Calculated properties

We ran r2SCAN meta-GGA on Ca2NpHfN4 (P2/m) and found that its E_hull is 24 meV atom⁻¹, its cohesive energy (E_coh) is 5.90 eV/atom, its total density of states (TDOS) at EF is 0.07 per eV per atom, its γ_band is 1.36 mJ/(mol K²), its theoretical density is 8.12 g/cm^3 and its ΔHf (incl. SOC) is -1.653 eV/atom.